Computed values

Ca2MnIrO6 in P21/c by r2SCAN+U -> total magnetic moment per atom 0.2 μB per atom
Nb3VC2As2 in P3m1, #156 by r²SCAN -> worst-axis ρ0λ 13.7 ×10⁻¹⁶ Ω m²
Ti2Fe2Rh2ZnAl in P-4m2, #115 by GGA-PBEsol -> transverse acoustic velocity vT in polycrystalline form 3.419 km/s, Debye temperature ΘD from the average sound velocity 485.9 K
Cu2HgO2 in C2/m, #12 by r2SCAN+U -> total magnetic moment per atom 0.0 μB per atom
UAs2O6 in C2/m by r2SCAN+rVV10 -> electron effective mass along [010] 6.1 m0
Hf3TiN in C2/m, #12 by r²SCAN -> shortest Ti–N bond length 2.05 Å, shortest Hf–N bond length 2.18 Å
K2NpZr2S6 in C2/m, #12 by r2SCAN+rVV10 -> average QTAIM charge of K 0.82 e, average QTAIM charge of Np 1.85 e, average QTAIM charge of Zr 2.09 e, average QTAIM charge of S -1.28 e
YMoB4 in Pbam, (100) surface, ending in B (out of YMoB) over B, YMo (out of YMoB), B, B, B, B, YMoB, B, B, YMoB and B, from the bulk band edges by HSE06 -> conduction band minimum below the vacuum level 4.1 eV
ordered Zr0.5Ti0.5Se2 in P2/m, #10, Pt_Ti, 1/4 substitution by rVV10 -> electronic density of states near the Fermi level (within about 0.4 eV) 0.258 states/eV per atom
Ba5SrZn4 in P4/mmm by r²SCAN -> worst-axis ρ0λ 72.3 ×10⁻¹⁶ Ω m²
TiMnFeGe in F-43m, (100) surface, ending in TiGe over MnFe by r²SCAN -> work function 3.5 eV
CuGaSeS in Cc, #9 by r²SCAN -> effective e33 along the optimum direction 0.13 C m⁻², maximum d33 over all directions 1.0 pC/N, largest shear piezoelectric strain coefficient 1.1 pC/N, magnitude of dh 0.9 pC/N, piezoelectric voltage constant g33 maximized over crystal orientation 10.9 mV m/N, highest electromechanical coupling constant K² (thickness mode) 0.1 %